[DFT-r2SCAN] Ru5Pt7 (space group Cm): product of resistivity and electron mean free path along the least favourable axis = 12.1 ×10⁻¹⁶ Ω m²
[DFT-r2SCAN] orthorhombic Mg2CuIn3 (space group Cmcm): product of resistivity and electron mean free path along the least favourable axis = 16.0 ×10⁻¹⁶ Ω m²
[DFT-r2SCAN] orthorhombic Fe3Ni3Ir2 (space group Immm): product of resistivity and electron mean free path along the least favourable axis = 29.2 ×10⁻¹⁶ Ω m²
[DFT-r2SCAN] hexagonal YCu6Ga4 (space group P-6m2): product of resistivity and electron mean free path along the least favourable axis = 15.2 ×10⁻¹⁶ Ω m²
[DFT-r2SCAN] monoclinic Rb7Au4H (space group C2/m): product of resistivity and electron mean free path along the least favourable axis = 64.8 ×10⁻¹⁶ Ω m²
[DFT-r2SCAN] orthorhombic NbRhPt (space group Cmcm): product of resistivity and electron mean free path along the least favourable axis = 16.6 ×10⁻¹⁶ Ω m²
[DFT-r2SCAN] triclinic IrPtGe6S2 (space group P-1): product of resistivity and electron mean free path along the least favourable axis = 50.3 ×10⁻¹⁶ Ω m²
[DFT-r2SCAN] Hf3Rh4Al (space group P4/mmm): product of resistivity and electron mean free path along the least favourable axis = 24.8 ×10⁻¹⁶ Ω m²
[DFT-r2SCAN] orthorhombic ZrCoSi (space group Pnma): product of resistivity and electron mean free path along the least favourable axis = 33.9 ×10⁻¹⁶ Ω m², transport spin polarization Pt = -9 %
[DFT-r2SCAN] tetragonal SrAu4Cd2 (space group I4/mmm): product of resistivity and electron mean free path along the least favourable axis = 21.6 ×10⁻¹⁶ Ω m²
[DFT-r2SCAN] trigonal Sc3Au4Zn2In2 (space group P-3m1): product of resistivity and electron mean free path along the least favourable axis = 16.7 ×10⁻¹⁶ Ω m²
[DFT-r2SCAN] PtSn4-type IrSn4: product of resistivity and electron mean free path along the least favourable axis = 24.2 ×10⁻¹⁶ Ω m²
[r2SCAN+rVV10] orthorhombic La4BiNS2 (space group Cmcm): product of resistivity and electron mean free path along the least favourable axis = 96.1 ×10⁻¹⁶ Ω m²
[DFT-r2SCAN] Hf2ZrTiN4 (space group P2/m): product of resistivity and electron mean free path along the least favourable axis = 9.29 ×10⁻¹⁶ Ω m²
[DFT-r2SCAN] orthorhombic LuThPd2 (space group Amm2): product of resistivity and electron mean free path along the least favourable axis = 17.9 ×10⁻¹⁶ Ω m²
[DFT-r2SCAN] orthorhombic SrMg5Sn3 (space group Cmcm): product of resistivity and electron mean free path along the least favourable axis = 222 ×10⁻¹⁶ Ω m²
[r2SCAN+U] tetragonal Ba3LaTi4O12 (space group P4/mmm): product of resistivity and electron mean free path along the least favourable axis = 42.2 ×10⁻¹⁶ Ω m², transport spin polarization Pt = 99 %
[DFT-r2SCAN] hexagonal CaCu3Zn2 (space group P6/mmm): product of resistivity and electron mean free path along the least favourable axis = 12.5 ×10⁻¹⁶ Ω m²
[DFT-r2SCAN] tetragonal Sc3AgO (space group I4/mcm): product of resistivity and electron mean free path along the least favourable axis = 55.2 ×10⁻¹⁶ Ω m²
[DFT-r2SCAN] tetragonal MgPt6Ge (space group P4/mmm): product of resistivity and electron mean free path along the least favourable axis = 11.5 ×10⁻¹⁶ Ω m²
[DFT-r2SCAN] orthorhombic La4ZnSn8 (space group Pmm2): product of resistivity and electron mean free path along the least favourable axis = 109 ×10⁻¹⁶ Ω m²
[DFT-r2SCAN] orthorhombic Ca2RhPdSn4 (space group Amm2): product of resistivity and electron mean free path along the least favourable axis = 21.8 ×10⁻¹⁶ Ω m²
[DFT-r2SCAN] tetragonal UNiGa5 (space group P4/mmm): product of resistivity and electron mean free path along the least favourable axis = 33.8 ×10⁻¹⁶ Ω m²
[DFT-r2SCAN] orthorhombic V6Cr5Co (space group Immm): product of resistivity and electron mean free path along the least favourable axis = 13.1 ×10⁻¹⁶ Ω m², transport spin polarization Pt = -31 %
[DFT-r2SCAN] tetragonal ScNi9Ge2 (space group P4/mmm): product of resistivity and electron mean free path along the least favourable axis = 24.0 ×10⁻¹⁶ Ω m², transport spin polarization Pt = 14 %
[DFT-r2SCAN] orthorhombic MnPd8Sn2 (space group Immm): product of resistivity and electron mean free path along the least favourable axis = 19.1 ×10⁻¹⁶ Ω m²
[DFT-r2SCAN] monoclinic Sc3Ag2Zn4 (space group C2/m): product of resistivity and electron mean free path along the least favourable axis = 19.3 ×10⁻¹⁶ Ω m²
[DFT-r2SCAN] rhombohedral Ti5Sn2C3 (space group R-3m): product of resistivity and electron mean free path along the least favourable axis = 42.4 ×10⁻¹⁶ Ω m²
[DFT-r2SCAN] Ni3Pd4Cu (space group C2/m): product of resistivity and electron mean free path along the least favourable axis = 12.2 ×10⁻¹⁶ Ω m², transport spin polarization Pt = 63 %
[DFT-r2SCAN] tetragonal BaAg2 (space group I4_1/amd): product of resistivity and electron mean free path along the least favourable axis = 31.5 ×10⁻¹⁶ Ω m²
[DFT-r2SCAN] tetragonal La2Ru5Ga9 (space group I4/mmm): product of resistivity and electron mean free path along the least favourable axis = 50.6 ×10⁻¹⁶ Ω m²
[DFT-r2SCAN] trigonal CaLaPd2P2 (space group P-3m1): product of resistivity and electron mean free path along the least favourable axis = 769 ×10⁻¹⁶ Ω m²